DFT results

formula, space group, system, functional, remark, result
CrRh2Sb, #139, -, r2SCAN meta-GGA, -, "electrons per atom (filled shells, Rh 4d) 8.5; band centre from the Fermi level (filled shells, Rh 4d) -3.01 eV; electrons per atom (filled shells, Cr 3d) 5.0; band centre from the Fermi level (filled shells, Cr 3d) -2.15 eV; electrons per atom (filled shells, Sb 5s) 1.5; band centre from the Fermi level (filled shells, Sb 5s) -11.22 eV"
NiMg4La, #51, -, r2SCAN meta-GGA, -, quadrupole coupling size (Ni) 24.2 MHz; highest NQR line (Ni) 12.1 MHz
zircon-type HfSiO4, -, vacant Hf site complexed with Ti at the Hf position, HSE06 hybrid DFT, Ti_Hf–v_Hf(-4) may not be converged; v_Hf(-4) may not be converged, binding energy (positive if they attract) (Fermi level at mid-gap) 0.56 eV
CdPd2Ca2, #71, -, vdW-DF-cx, -, density of states within about 0.2 eV of the Fermi level 0.410 states/eV per atom
MgBa2As2, #36, "Al at the Mg position, at the chemical potential limit most favorable to the defect", r2SCAN+rVV10 with HSE06 band edges, -, formation energy with Fermi level in mid gap 0.28 eV
TaNbMn2, P4/mmm, -, r2SCAN meta-GGA, -, resistivity times mean free path along worst axis 15.3 ×10⁻¹⁶ Ω m²
TiAt2, #164, 300 K, r2SCAN+rVV10, -, frequency below which heat is carried (50%) 36 cm-1; frequency below which heat is carried (90%) 68 cm-1
SnGa2NiAg2La3, #8, -, r2SCAN meta-GGA, -, density 7.532 g/cm³; mean distance to the nearest neighbour 2.864 Å; lattice constant a 15.10 Å; lattice constant b 8.416 Å; lattice constant c 7.593 Å; β of the conventional cell 119.8 °
NbTaY2Si2, #115, "neutral interstitial Y, calculated in a cell of 24 atoms", r2SCAN-L, -, density of states within about 0.4 eV of the Fermi level 0.603 states/eV per atom
AgFeCr2O8, P-3m1, -, r2SCAN with spin–orbit coupling, -, "orbital moments (spins along c, Ag) 0.002 μB; orbital moments (spins along a, Ag) 0.004 μB"
AgPt5Mg6, #10, -, r2SCAN meta-GGA, -, mean Bader charge (Mg) 1.61 e; mean Bader charge (Pt) -1.78 e; mean Bader charge (Ag) -0.78 e
Zn4PdHf, #191, -, r2SCAN meta-GGA, "metallic, and in good metals electrons carry most of the heat", electronic thermal conductivity by Wiedemann Franz at 300 K 41 W/(m K); bulk over shear modulus 2.24; longitudinal sound speed 4.56 km/s; transverse sound speed 2.41 km/s; mean sound speed 2.70 km/s; Debye temperature 324 K; minimum lattice thermal conductivity 0.85 W/(m K)
amorphous Si72Li28 oxide, -, -, r2SCAN+rVV10, a learned potential made the glass, electronic dielectric constant 2.22; static dielectric constant 5.15
Al2Cd3MgNa2Te8, #1, -, "r2SCAN with the gap of HSE06, with independent particles", -, film's extinction coefficient k at 248 nm 1.50; film's refractive index n at 248 nm 2.70
Ir5Mn3, #65, -, r2SCAN with spin–orbit coupling, -, magnetic anisotropy constant 4.22 MJ/m³; magnetic anisotropy energy 0.97 meV per magnetic atom; magnetic anisotropy field 48 T; magnetic hardness parameter 10.49; bound on the energy product 10 kJ/m³; spin magnetisation 0.22 T
Sn2AuAg6, #15, -, r2SCAN meta-GGA, -, theoretical band gap with spin-orbit coupling 0.00 eV